Within r2SCAN, diffusion of interstitial Cl in In2O3 (bixbyite, q = +1) (remark: this method missed its lab check) is found to have a 3D migration barrier of 1.39 eV. Within r2SCAN, an Au3Cu contact on In2AsP(001) is found to have an interfacial energy γ of 0.51 J m-2. NaLaPd2In4 [Amm2] was studied in r2SCAN, where its ε2 at 0.5 eV excluding the intraband (Drude) term equals 72, its ε2 at 0.75 eV excluding the intraband (Drude) term equals 51, its ε2 at 1 eV excluding the intraband (Drude) term equals 35, its ε2 at 1.25 eV excluding the intraband (Drude) term equals 29, its ε2 at 1.5 eV excluding the intraband (Drude) term equals 23 and its ε2 at 2 eV excluding the intraband (Drude) term equals 17. Within r2SCAN, Sc4Mn4Si7 [I4/mmm] is found to have a G of 87 GPa.